| Crystal | Symmetry | Theory | Vibrational entropy S_vib at T = 50 K [J/(mol K)] | Vibrational entropy S_vib at T = 100 K [J/(mol K)] | Vibrational entropy S_vib at T = 200 K [J/(mol K)] | Vibrational entropy S_vib at T = 298 K [J/(mol K)] | Vibrational entropy S_vib at T = 600 K [J/(mol K)] | Vibrational entropy S_vib at T = 1000 K [J/(mol K)] |
|---|---|---|---|---|---|---|---|---|
| Sr2CaRhO6 | P21/c | r2SCAN | 17 | 62 | 153 | 228 | 383 | 506 |
| BiCu2InSe4 | I-42m | r²SCAN+rVV10 | 74.4 | 159.2 | 276.8 | 352.0 | 488.8 | 590.4 |
| Na₃Co(CO₃)(PO₄) | P2₁ | r²SCAN+U | 17 | 69 | 174 | 257 | 437 | 588 |
| LiAuF6 | R-3 | r2SCAN | 20.0 | 57.6 | 131.2 | 190.4 | 313.6 | 412.0 |